{"formula": "CoC2N4H2", "sg": "Pnnm", "xc": "r2SCAN meta-GGA", "field gradient Vzz (H) [×10²¹ V/m²]": 3.51, "field gradient's asymmetry (H)": 0.09, "quadrupole coupling size (H) [MHz]": 0.243, "highest NQR line (H) [MHz]": 0.188}
{"formula": "Cs4Na2BiSb", "sg": "P-6m2", "xc": "r2SCAN+rVV10", "field gradient Vzz (Bi) [×10²¹ V/m²]": -6.55, "field gradient's asymmetry (Bi)": 0.00, "quadrupole coupling size (Bi) [MHz]": 66.9, "highest NQR line (Bi) [MHz]": 11.1, "field gradient Vzz (Sb) [×10²¹ V/m²]": -4.32, "field gradient's asymmetry (Sb)": 0.00}
{"formula": "BaSr2Ga2Si2", "sg": "Immm", "xc": "r2SCAN meta-GGA", "field gradient Vzz (Si) [×10²¹ V/m²]": 1.80, "field gradient's asymmetry (Si)": 0.63}
{"formula": "h-tungstia", "sg": "P63/mcm, no. 193", "xc": "r2SCAN meta-GGA", "field gradient Vzz (W) [×10²¹ V/m²]": 22.0, "field gradient's asymmetry (W)": 0.13}
{"formula": "C24H34CoN2O10", "sg": "P-1, no. 2", "xc": "r2SCAN+rVV10", "field gradient Vzz (N) [×10²¹ V/m²]": -6.94, "field gradient's asymmetry (N)": 0.15, "quadrupole coupling size (N) [MHz]": 3.43, "highest NQR line (N) [MHz]": 2.70, "field gradient Vzz (Co) [×10²¹ V/m²]": 12.1, "field gradient's asymmetry (Co)": 0.68}
{"formula": "CaYbAgSi3", "sg": "Fmmm, no. 69", "xc": "r2SCAN meta-GGA", "field gradient Vzz (Ca) [×10²¹ V/m²]": 0.14, "field gradient's asymmetry (Ca)": 0.37, "quadrupole coupling size (Ca) [MHz]": 0.136, "highest NQR line (Ca) [MHz]": 0.029, "field gradient Vzz (Ag) [×10²¹ V/m²]": 14.2, "field gradient's asymmetry (Ag)": 0.01}
{"formula": "Ba2Pb(OH)6", "sg": "R-3, no. 148", "xc": "r2SCAN+rVV10", "field gradient Vzz (O) [×10²¹ V/m²]": 10.5, "field gradient's asymmetry (O)": 0.27, "quadrupole coupling size (O) [MHz]": 6.51, "highest NQR line (O) [MHz]": 1.92, "field gradient Vzz (H) [×10²¹ V/m²]": 3.74, "field gradient's asymmetry (H)": 0.02}
{"formula": "RbZrP2Se7", "sg": "C2, no. 5", "xc": "r2SCAN+rVV10", "field gradient Vzz (Rb) [×10²¹ V/m²]": 1.95, "field gradient's asymmetry (Rb)": 0.95, "quadrupole coupling size (Rb) [MHz]": 6.29, "highest NQR line (Rb) [MHz]": 3.58, "field gradient Vzz (Zr) [×10²¹ V/m²]": -7.49, "field gradient's asymmetry (Zr)": 0.17}
{"formula": "KCuSe", "sg": "Cmcm, no. 63", "xc": "r2SCAN+rVV10", "field gradient Vzz (K) [×10²¹ V/m²]": 1.29, "field gradient's asymmetry (K)": 0.06, "quadrupole coupling size (K) [MHz]": 1.88, "highest NQR line (K) [MHz]": 0.940, "field gradient Vzz (Cu) [×10²¹ V/m²]": -8.14, "field gradient's asymmetry (Cu)": 0.09}
{"formula": "Ba2PdPt3", "sg": "R-3m, no. 166", "xc": "r2SCAN meta-GGA", "field gradient Vzz (Ba) [×10²¹ V/m²]": -1.65, "field gradient's asymmetry (Ba)": 0.00, "quadrupole coupling size (Ba) [MHz]": 9.44, "highest NQR line (Ba) [MHz]": 4.72, "field gradient Vzz (Pd) [×10²¹ V/m²]": -13.8, "field gradient's asymmetry (Pd)": 0.00}
{"formula": "Ag7Au3Sn", "sg": "P3m1, no. 156", "xc": "r2SCAN meta-GGA", "field gradient Vzz (Sn) [×10²¹ V/m²]": 4.31, "field gradient's asymmetry (Sn)": 0.00}
{"formula": "C14H19NO3", "sg": "Cc, no. 9", "xc": "r2SCAN+rVV10", "field gradient Vzz (N) [×10²¹ V/m²]": -6.93, "field gradient's asymmetry (N)": 0.28, "quadrupole coupling size (N) [MHz]": 3.42, "highest NQR line (N) [MHz]": 2.81}
{"formula": "RbPdI2Br6", "sg": "P1", "xc": "r2SCAN+rVV10", "field gradient Vzz (Rb) [×10²¹ V/m²]": -1.87, "field gradient's asymmetry (Rb)": 0.60, "quadrupole coupling size (Rb) [MHz]": 6.04, "highest NQR line (Rb) [MHz]": 3.19}
{"formula": "BaAg2SiSe4", "sg": "I222", "xc": "r2SCAN+rVV10", "field gradient Vzz (Si) [×10²¹ V/m²]": 0.63, "field gradient's asymmetry (Si)": 0.00, "field gradient Vzz (Se) [×10²¹ V/m²]": 23.1, "field gradient's asymmetry (Se)": 0.79}
{"formula": "SrYAl3O7", "sg": "Cmm2, no. 35", "xc": "r2SCAN meta-GGA", "field gradient Vzz (Sr) [×10²¹ V/m²]": -7.49, "field gradient's asymmetry (Sr)": 0.57, "quadrupole coupling size (Sr) [MHz]": 55.2, "highest NQR line (Sr) [MHz]": 8.95, "field gradient Vzz (Y) [×10²¹ V/m²]": -13.3, "field gradient's asymmetry (Y)": 0.35}
{"formula": "Fr2NaAmI6", "sg": "Fm-3m, no. 225", "xc": "r2SCAN+rVV10", "field gradient Vzz (Fr) [×10²¹ V/m²]": -0.72, "field gradient's asymmetry (Fr)": 0.00, "field gradient Vzz (Na) [×10²¹ V/m²]": 0.00, "field gradient Vzz (I) [×10²¹ V/m²]": 12.5, "field gradient's asymmetry (I)": 0.24, "quadrupole coupling size (I) [MHz]": 207}
{"formula": "Sc2MgMnC", "sg": "P4/mmm, no. 123", "xc": "r2SCAN meta-GGA", "field gradient Vzz (C) [×10²¹ V/m²]": -0.34, "field gradient's asymmetry (C)": 0.00}
{"formula": "Hf3Cu2Ga4", "sg": "C2/m, no. 12", "xc": "r2SCAN meta-GGA", "field gradient Vzz (Cu) [×10²¹ V/m²]": 1.21, "field gradient's asymmetry (Cu)": 0.17, "quadrupole coupling size (Cu) [MHz]": 6.45, "highest NQR line (Cu) [MHz]": 3.24}
{"formula": "TaRhCu", "sg": "Imm2", "xc": "r2SCAN meta-GGA", "field gradient Vzz (Ta) [×10²¹ V/m²]": -2.47, "field gradient's asymmetry (Ta)": 0.18, "quadrupole coupling size (Ta) [MHz]": 190, "highest NQR line (Ta) [MHz]": 40.5, "field gradient Vzz (Rh) [×10²¹ V/m²]": 5.78, "field gradient's asymmetry (Rh)": 0.39}
{"formula": "K3NaPu2O9", "sg": "P-3m1", "xc": "r2SCAN+U", "field gradient Vzz (Na) [×10²¹ V/m²]": -0.173, "field gradient's asymmetry (Na)": 0.00, "quadrupole coupling size (Na) [MHz]": 0.436, "highest NQR line (Na) [MHz]": 0.218}
{"formula": "YZrCu", "sg": "Cmcm, no. 63", "xc": "r2SCAN meta-GGA", "field gradient Vzz (Y) [×10²¹ V/m²]": 5.30, "field gradient's asymmetry (Y)": 0.04, "field gradient Vzz (Zr) [×10²¹ V/m²]": -2.35, "field gradient's asymmetry (Zr)": 0.99, "quadrupole coupling size (Zr) [MHz]": 10.0, "highest NQR line (Zr) [MHz]": 2.65}
{"formula": "K3AgMgCl6", "sg": "R-3m", "xc": "r2SCAN+rVV10", "field gradient Vzz (Mg) [×10²¹ V/m²]": -0.046, "field gradient's asymmetry (Mg)": 0.00, "quadrupole coupling size (Mg) [MHz]": 0.219, "highest NQR line (Mg) [MHz]": 0.066, "field gradient Vzz (Cl) [×10²¹ V/m²]": -2.46, "field gradient's asymmetry (Cl)": 0.11}
{"formula": "WMoMn4", "sg": "F-43m, no. 216", "xc": "r2SCAN meta-GGA", "field gradient Vzz (Mn) [×10²¹ V/m²]": 0.96, "field gradient's asymmetry (Mn)": 0.76, "quadrupole coupling size (Mn) [MHz]": 7.70, "highest NQR line (Mn) [MHz]": 2.12}
{"formula": "Y2FeAu", "sg": "P4/mmm, no. 123", "xc": "r2SCAN meta-GGA", "field gradient Vzz (Y) [×10²¹ V/m²]": -0.02, "field gradient Vzz (Fe) [×10²¹ V/m²]": -7.98, "field gradient's asymmetry (Fe)": 0.00}
{"formula": "C30H26MnN4O4S2", "sg": "P-1, no. 2", "xc": "r2SCAN+rVV10", "field gradient Vzz (Mn) [×10²¹ V/m²]": 8.86, "field gradient's asymmetry (Mn)": 0.31, "quadrupole coupling size (Mn) [MHz]": 70.7, "highest NQR line (Mn) [MHz]": 20.8, "field gradient Vzz (S) [×10²¹ V/m²]": 20.5, "field gradient's asymmetry (S)": 0.03}
{"formula": "MnZrI6", "sg": "P-31c", "xc": "r2SCAN+U+rVV10", "field gradient Vzz (Mn) [×10²¹ V/m²]": -0.25, "field gradient's asymmetry (Mn)": 0.00, "quadrupole coupling size (Mn) [MHz]": 1.99, "highest NQR line (Mn) [MHz]": 0.596, "field gradient Vzz (Zr) [×10²¹ V/m²]": -0.35, "field gradient's asymmetry (Zr)": 0.00}
{"formula": "YMnRuC2", "sg": "I-4m2, no. 119", "xc": "r2SCAN meta-GGA", "field gradient Vzz (Ru) [×10²¹ V/m²]": 5.20, "field gradient's asymmetry (Ru)": 0.00, "quadrupole coupling size (Ru) [MHz]": 57.8, "highest NQR line (Ru) [MHz]": 17.3, "field gradient Vzz (C) [×10²¹ V/m²]": 0.62, "field gradient's asymmetry (C)": 0.67}
{"formula": "orthorhombic MnFeP", "xc": "r2SCAN meta-GGA", "field gradient Vzz (Mn) [×10²¹ V/m²]": -2.06, "field gradient's asymmetry (Mn)": 0.37, "quadrupole coupling size (Mn) [MHz]": 16.5, "highest NQR line (Mn) [MHz]": 4.81, "field gradient Vzz (Fe) [×10²¹ V/m²]": 1.48, "field gradient's asymmetry (Fe)": 0.49}
{"formula": "braunite Mn7SiO12", "xc": "r2SCAN+U", "field gradient Vzz (Si) [×10²¹ V/m²]": -0.22, "field gradient's asymmetry (Si)": 0.00}
{"formula": "SrFe(TeO3)2", "sg": "C2/c, no. 15", "xc": "r2SCAN+U", "field gradient Vzz (Sr) [×10²¹ V/m²]": 10.1, "field gradient's asymmetry (Sr)": 0.46, "quadrupole coupling size (Sr) [MHz]": 74.4, "highest NQR line (Sr) [MHz]": 12.2, "field gradient Vzz (Fe) [×10²¹ V/m²]": 14.8, "field gradient's asymmetry (Fe)": 0.23}
{"formula": "C30H36Cl4Mn2N6", "sg": "P-1, no. 2", "xc": "r2SCAN+rVV10", "field gradient Vzz (Mn) [×10²¹ V/m²]": -3.55, "field gradient's asymmetry (Mn)": 0.83, "quadrupole coupling size (Mn) [MHz]": 28.4, "highest NQR line (Mn) [MHz]": 7.71}
{"formula": "La2Co2Sn", "sg": "Cmmm, no. 65", "xc": "r2SCAN meta-GGA", "field gradient Vzz (La) [×10²¹ V/m²]": -7.90, "field gradient's asymmetry (La)": 0.20, "quadrupole coupling size (La) [MHz]": 39.3, "highest NQR line (La) [MHz]": 8.39, "field gradient Vzz (Co) [×10²¹ V/m²]": -3.41, "field gradient's asymmetry (Co)": 0.17}